Computed values

compound; symmetry; functional; result
Ho4Ga2AlSi2; C2/m; r²SCAN; "unit cell volume 382.9 Å³; number of atoms in the cell 18; volume per atom 21.27 Å³"
Au3Cu5; Cmmm; r2SCAN-L; "conventional cell volume 227.8 Å³; number of atoms in the cell 16"
In2AuSb3; Imm2; PBE+rVV10L; volume of the conventional unit cell (12 atoms) 402.7 Å³
ordered W0.875Mo0.125; P-4m2; GFN1-xTB (tight binding); cell volume (8 atoms) 142.4 Å³
In2PAs; P-4m2; BLYP; "unit cell volume 119.0 Å³; number of formula units Z 1; volume per atom 29.74 Å³"
double perovskite Ba2ScNbO6; Fm-3m; BLYP; unit-cell volume (Z = 4) 590.9 Å³
RuNiAl; P3m1; DFT-LDA; "unit cell volume (Z = 2) 75.56 Å³; volume per atom 12.59 Å³"
Ca2SeS; R-3m; GGA-PBEsol; "conventional cell volume (hexagonal axes) 285.1 Å³; number of formula units Z 3"